First-principles data

K2OsF6 in #164 / HSE06 hybrid DFT / calculated least direct gap: 2.31 eV
LiFeP in #129 / PBEsol, for its lowest face / surface energy: 0.48 J/m² / work function: 2.94 eV
MgCd2WO6 in #146 / RPA@r2SCAN (remark: doubtful: it includes the strain energy of another functional's geometry) / formation energy: -2.04 eV/atom
Pd12In3Sn in #123 / r2SCAN meta-GGA / reflectance (450 nm): 61 % / reflectance (550 nm): 65 % / reflectance (633 nm): 68 % / reflectance (650 nm): 68 %
AlVMoO7 in #62, (010) slab, half a layer of O termination above half a layer of O, AlVMoO3, 2 O, 2 O and AlVMoO3, from the bulk band edges / r2SCAN meta-GGA / surface ionization energy: 8.86 eV
LaPdAu4 in #216 / r2SCAN meta-GGA / absorption of a small sphere in water (400 to 700 nm): 22 μm²/μm³ / absorption of a small sphere in water (700 to 1350 nm): 5.4 μm²/μm³
NaLi2PuBr6 in R3 / r2SCAN+rVV10 / sizes of spin moments (with spin-orbit coupling, Pu): 4.63 μB / net spin moment (with spin-orbit coupling): 4.86 μB per formula unit
MgCd4S5 in #119 / HSE06 hybrid DFT / calculated band gap: 2.48 eV
LaHO in #129, hole-type charge carriers / HSE06 + spin-orbit coupling / highest power factor over relaxation time (600 K): 7.9 ×10¹⁰ W/(m K² s)
Ga3Al6Sb5As4 in #44 / r2SCAN+rVV10 with the gap of HSE06, with independent particles / highest principal long-wave refractive index: 3.22 / energy of the single oscillator that stands for its dispersion: 4.0 eV
HfTa5Nb6 in Immm, (123) surface / r2SCAN meta-GGA / work function: 4.64 eV
Ag2GeTe3 in #9 / r2SCAN+rVV10 / mean Bader basin volume (Ag): 24.9 Å³ / mean Bader basin volume (Ge): 21.2 Å³ / mean Bader basin volume (Te): 37.4 Å³